We ran DFT-PBEsol on La4Ac2O8IBr [I4/mmm] and found that its unit-cell volume is 657.4 Å³, its number of formula units Z is 2 and its volume per atom is 20.54 Å³.